Computed values

tetragonal Mg$_{2}$Y$_{3}$Hf (space group P4/mmm) / DFT-PBEsol / C$_{33}$: 62.73 GPa / C$_{44}$: 43.39 GPa / VRH Poisson's ratio: 0.262 / longitudinal sound velocity v$_{l}$ (polycrystalline): 4.028 km s⁻¹ / aggregate shear-wave velocity V$_{S}$: 2.286 km s⁻¹ / Debye characteristic temperature from elastic data: 254.2 K
Sr5Ag2Ga (space group I4/mcm) / DFT-r2SCAN / K$_{0}$: 25 GPa
cubic Cs$_{4}$TlPb$_{3}$F$_{12}$ (space group Im$\bar{3}$m) / DFT-r2SCAN / cesium 5p occupation number per atom: 5.9 / centre of gravity of the occupied Cs 5p states with respect to the Fermi energy: -8.22 eV / thallium 6s occupation number per atom: 1.4 / centre of gravity of the occupied Tl 6s states with respect to the Fermi energy: -3.59 eV / thallium 6p occupation number per atom: 0.5 / centre of gravity of the occupied Tl 6p states with respect to the Fermi energy: -4.95 eV
Pnma YAlO$_{3}$(001)/Fm$\bar{3}$m BaF$_{2}$(110) / r2SCAN+rVV10 / work of separation: 0.923 J/m2 / shortest nearest-neighbor distance across the interface: 1.83 Å / interface dipole potential: 2.59 eV
ScRu2Sn (space group Fm-3m) / DFT-r2SCAN / unscreened intraband plasma energy: 3.91 eV / lowest plasmon excitation energy: 14.31 eV / α$_{s}$ (opaque sample): 50 % / visible transmittance T$_{vis}$ at a film thickness of 10 nm: 27 % / interband ε$_{2}$ averaged over 800–2500 nm: 21
amorphous Si46N37H17 at 2.351 g/cm³ / r2SCAN with HSE06's shift (remark: a learned potential made the glass; this method failed a lab check: refractive index) / real part of the refractive index at 633 nm: 2.574
TaRu3 (space group P-6m2) / DFT-r2SCAN / width of the energy range where the principal components of Re ε differ in sign: 0.00 eV / interband ε$_{2}$ averaged over 800–2500 nm: 66
orthorhombic CrRhIr$_{2}$ (space group Amm2) / DFT-r2SCAN / nearest-neighbour bond length d(Cr–Ir): 2.65 Å / nearest-neighbour bond length d(Cr–Rh): 2.66 Å
monoclinic SrAl$_{2}$O$_{4}$ (space group P2$_{1}$), -1% isotropic strain within the (010) plane / rigid-ion Morse (force field) / energy relative to the unstrained structure: 1.091 meV atom⁻¹ / mean in-plane stress σ$_{∥}$ (positive = tensile): -1.310 GPa
cubic FeZn$_{7}$ (space group Fm$\bar{3}$m) / DFT-r2SCAN / E$_{form}$: 0.0 eV atom⁻¹
Pnma CaZrO$_{3}$(010)/F$\bar{4}$3m ZnS(110) / r2SCAN+rVV10 / work of separation: 1.06 J/m2 / shortest nearest-neighbor distance across the interface: 2.02 Å / interface dipole potential: -1.39 eV
C4H8AgBF4S2 (space group P-1) / r2SCAN+rVV10 / conduction-band effective mass: 3.20 m0
CaAlBO4 (space group Pnma) / PBE0 / calculated E$_{gap}$: 7.6 eV
rhombohedral NiAuF$_{6}$ (space group R$\bar{3}$) / r2SCAN+U / ω$_{max}$: 615 cm⁻¹ / maximum longitudinal phonon frequency at the Gamma point: 615 cm⁻¹ / DOS-weighted average phonon frequency ω$_{av}$: 277 cm⁻¹ / T$_{D}$ derived from the average phonon frequency: 531 K / maximum phonon gap width Δω$_{max}$: 34 cm⁻¹ / ZPE: 51.5 meV atom⁻¹
monoclinic Cs$_{2}$PbZn$_{2}$Se$_{4}$ (space group C2/m) / r2SCAN+rVV10 / effective mass of electrons at an angle of 7° to the crystallographic a axis: 0.20 m0 / b-axis electron effective mass: 0.99 m0 / electron effective mass along a direction 7° from the reciprocal axis c*: 3.3 m0
C2/c SrAl4O7(100) on P42/mnm MgH2(101) / r2SCAN+rVV10 / work of separation: 1.10 J/m2 / shortest nearest-neighbor distance across the interface: 1.68 Å / interface dipole potential: -1.21 eV
hexagonal AlB$_{2}$ (space group P6/mmm) / SCAN / DOS near E$_{F}$ (about ±0.4 eV): 0.127 states/eV per atom
tetragonal Ag$_{2}$HgSnS$_{4}$ (space group I$\bar{4}$2m) / HSE06 + SOC / a-axis Seebeck coefficient α$_{a}$ (undoped, T = 600 K): -561 μV K⁻¹ / a-axis Seebeck coefficient α$_{a}$ (undoped, T = 900 K): -363 μV K⁻¹ / S$_{c}$ (undoped, 600 K): -533 μV K⁻¹ / S$_{c}$ (undoped, 900 K): -349 μV K⁻¹
monoclinic ScSbO$_{4}$ (space group P2$_{1}$/c) / DFT-HSE06 / calculated maximum gap around the Fermi energy: 4.178 eV / calculated energy gap between occupied and unoccupied states: 4.178 eV
rhombohedral Sr$_{3}$Lu$_{4}$O$_{9}$ (space group R3) / r2SCAN shifted to the HSE06 gap / threshold energy for direct absorption of 1 per micrometer: 5.06 eV / calculated E$_{onset}$ − E$_{g}$: 0.10 eV / threshold energy for direct absorption of 10 per micrometer: 6.02 eV / α$_{direct}$ at λ = 589 nm: 0.00 per μm / limiting efficiency of a 0.5-micrometre-thick solar cell based on the direct absorption spectrum: 0.0 %
CrAu7 (space group Fm-3m) / DFT-r2SCAN / magnetic moment at the Cr site: 3.93 Bohr magnetons
monoclinic Sr$_{3}$Au$_{8}$In$_{3}$ (space group C2/m) / DFT-r2SCAN / V/N: 24 Å³ per atom
rhombohedral LaOF, T/K = 600 / DFT-r2SCAN / Λ$_{median}$ of heat-carrying phonons: 10 nm / median group velocity of heat-carrying phonons: 2.8 km s⁻¹ / median lifetime of the phonons responsible for heat conduction: 3.6 ps
AgBiCr2O8 (space group I-4) / DFT-r2SCAN / EFG tensor eigenvalue V$_{zz}$ for Ag: -1.44 ×10²¹ V/m² / Ag quadrupolar asymmetry parameter η$_{Q}$: 0.00 / EFG tensor eigenvalue V$_{zz}$ for Bi: 0.05 ×10²¹ V/m² / Bi quadrupolar asymmetry parameter η$_{Q}$: 0.00 / Bi quadrupolar coupling magnitude: 0.506 MHz / highest ν$_{NQR}$(Bi): 0.084 MHz